DFT results

According to DFT (r2SCAN), rhombohedral Na2HfTeO6 (R-3) has a conventional cell volume (hexagonal axes, 30 atoms) of 356.1 Å³.
At the MACE-MPA-0 (machine-learned potential) level, monoclinic Au4Ag2Cd3 (C2/m) shows a volume of the unit cell of 349.0 Å³, a number of atoms in the cell of 18 and a volume per atom of 19.39 Å³.
At the DFT-PBE level, trigonal Ni2Ga2Sn (P-3m1) shows a cell volume V of 79.35 Å³ and a number of atoms in the cell of 5.
At the DFT-PBEsol level, tetragonal Pt5NiZn4 (P4/mmm) shows a unit-cell volume (Z = 1) of 137.6 Å³.
At the PET-OMAD-S (machine-learned potential) level, Mo4As7P (P3m1) shows a unit cell volume of 217.8 Å³ and a number of formula units Z of 1.
According to DFT (r2SCAN), rhombohedral Ca2Ni15Cu2 (R-3m) has a cell volume (hexagonal axes) of 708.5 Å³, a number of atoms in the cell of 57 and a volume per atom of 12.43 Å³.
At the DFT-PBEsol level, LuNi2Al5 (Immm) shows a cell volume (16 atoms) of 251.5 Å³.
According to DFT (r2SCAN), Rb3Au3Bi2 (R-3m) has a unit cell volume (hexagonal axes, 24 atoms) of 828.5 Å³ and a volume per atom of 34.52 Å³.
According to DFT-PBEsol, trigonal Ge6SSe3Te2 (P3m1) has a unit cell volume (12 atoms) of 272.3 Å³.
According to PET-OMat-S (machine-learned potential), hexagonal HfTa2 (P6/mmm) has a volume of the unit cell of 59.67 Å³ and a number of atoms in the cell of 3.
At the r²SCAN+D3(BJ) level, rhombohedral Na2PdI6 (R-3) shows a cell volume (hexagonal axes) of 932.8 Å³, a number of atoms in the cell of 27 and a volume per atom of 34.55 Å³.
According to DFT-PBE, hexagonal Hf3Ta2WN6 (P-6) has a unit cell volume of 142.9 Å³ and a number of atoms in the cell of 12.
At the DFT (r2SCAN) level, monoclinic CaGe(BO3)2 (C2/c) shows a volume of the conventional unit cell (Z = 4) of 406.4 Å³.
At the HSEsol level, cubic lanthanum diphosphide (Fm-3m) shows a unit-cell volume of 304.3 Å³ and a number of atoms in the cell of 12.
According to r²SCAN+rVV10, Tl2MgGeCl6 (R-3) has a volume of the unit cell (hexagonal axes) of 772.2 Å³ and a number of formula units Z of 3.
According to DFT (r2SCAN), tetragonal Ta4Cr (I4/m) has a cell volume (10 atoms) of 167.9 Å³.